Calculated properties

## ZnPd6Ti5 (space group No. 71)
DFT (r2SCAN) results
energy above the convex hull: 28 meV atom⁻¹
energy of cohesion: 4.68 eV per atom
electronic density of states at the Fermi level N(E_F): 0.78 per eV per atom
γ_band: 22.0 mJ/(mol K²)
ρ: 8.60 g/cm³

## Cu2LaCa (space group No. 38)
DFT (r2SCAN) results
energy above the convex hull: 33 meV atom⁻¹
energy of cohesion: 3.56 eV per atom
electronic density of states at the Fermi level N(E_F): 0.78 per eV per atom
γ_band: 7.32 mJ/(mol K²)
ρ: 5.22 g/cm³

## BaRu2Si2 (space group Fddd)
DFT (r2SCAN) results
energy above the convex hull: 0.0 meV atom⁻¹
energy of cohesion: 5.51 eV per atom
electronic density of states at the Fermi level N(E_F): 0.24 per eV per atom
γ_band: 2.90 mJ/(mol K²)
ρ: 6.46 g/cm³

## EuRhGeH (space group P4/nmm)
DFT (r2SCAN) results
energy above the convex hull: 0.0 meV atom⁻¹
energy of cohesion: 4.29 eV per atom
electronic density of states at the Fermi level N(E_F): 0.71 per eV per atom
γ_band: 6.72 mJ/(mol K²)
ρ: 8.13 g/cm³

## ZnCo4Ti3 (space group No. 166)
DFT (r2SCAN) results
energy above the convex hull: 0.0 meV atom⁻¹
energy of cohesion: 4.67 eV per atom
electronic density of states at the Fermi level N(E_F): 0.33 per eV per atom
γ_band: 6.16 mJ/(mol K²)
ρ: 7.28 g/cm³

## Al8FeSc2 (space group No. 123)
DFT (r2SCAN) results
energy above the convex hull: 13 meV atom⁻¹
energy of cohesion: 4.18 eV per atom
electronic density of states at the Fermi level N(E_F): 0.30 per eV per atom
γ_band: 7.7 mJ/(mol K²)
ρ: 3.30 g/cm³

## SnIn2Ba8 (space group No. 12)
DFT (r2SCAN) results
energy above the convex hull: 23 meV atom⁻¹
energy of cohesion: 2.66 eV per atom
electronic density of states at the Fermi level N(E_F): 0.36 per eV per atom
γ_band: 9.3 mJ/(mol K²)
ρ: 4.65 g/cm³
heat of formation with spin-orbit effects included: -0.444 eV per atom

## AlFe2La2 (space group No. 127)
DFT (r2SCAN) results
energy above the convex hull: 235 meV atom⁻¹
energy of cohesion: 4.12 eV per atom
electronic density of states at the Fermi level N(E_F): 0.75 per eV per atom
γ_band: 8.80 mJ/(mol K²)
ρ: 6.17 g/cm³

## RhZr2Ge2 (space group No. 127)
DFT (r2SCAN) results
energy above the convex hull: 47 meV atom⁻¹
energy of cohesion: 5.82 eV per atom
electronic density of states at the Fermi level N(E_F): 0.50 per eV per atom
γ_band: 5.95 mJ/(mol K²)
ρ: 8.16 g/cm³

## PdCoLa2 (space group No. 38)
DFT (r2SCAN) results
energy above the convex hull: 112 meV atom⁻¹
energy of cohesion: 4.52 eV per atom
electronic density of states at the Fermi level N(E_F): 0.48 per eV per atom
γ_band: 4.48 mJ/(mol K²)
ρ: 7.56 g/cm³

## Sr3Tl5Br12 (space group No. 189)
r2SCAN+rVV10 results
energy above the convex hull: 58 meV atom⁻¹
energy of cohesion: 3.30 eV per atom
electronic density of states at the Fermi level N(E_F): 0.40 per eV per atom
γ_band: 19.0 mJ/(mol K²)
ρ: 5.45 g/cm³
heat of formation with spin-orbit effects included: -1.492 eV per atom

## Ca2Pt9Al16 (space group Immm)
DFT (r2SCAN) results
energy above the convex hull: 6 meV atom⁻¹
energy of cohesion: 5.19 eV per atom
electronic density of states at the Fermi level N(E_F): 0.31 per eV per atom
γ_band: 20.0 mJ/(mol K²)
ρ: 8.35 g/cm³
heat of formation with spin-orbit effects included: -1.001 eV per atom

## Cu3Ir2La3 (space group No. 63)
DFT (r2SCAN) results
energy above the convex hull: 49 meV atom⁻¹
energy of cohesion: 5.15 eV per atom
electronic density of states at the Fermi level N(E_F): 0.57 per eV per atom
γ_band: 10.72 mJ/(mol K²)
ρ: 9.20 g/cm³
heat of formation with spin-orbit effects included: -0.427 eV per atom

## Y2Ge (space group No. 63)
DFT (r2SCAN) results
energy above the convex hull: 77 meV atom⁻¹
energy of cohesion: 4.79 eV per atom
electronic density of states at the Fermi level N(E_F): 0.27 per eV per atom
γ_band: 1.89 mJ/(mol K²)
ρ: 5.21 g/cm³

## Pd5ULi2 (space group No. 139)
DFT (r2SCAN) results
energy above the convex hull: 0.0 meV atom⁻¹
energy of cohesion: 4.18 eV per atom
electronic density of states at the Fermi level N(E_F): 0.38 per eV per atom
γ_band: 7.20 mJ/(mol K²)
ρ: 10.63 g/cm³
heat of formation with spin-orbit effects included: -0.552 eV per atom

## CuMgZn2Se4 (space group I-42m)
DFT (r2SCAN) results
energy above the convex hull: 76 meV atom⁻¹
energy of cohesion: 3.10 eV per atom
electronic density of states at the Fermi level N(E_F): 0.65 per eV per atom
γ_band: 12.24 mJ/(mol K²)
ρ: 4.82 g/cm³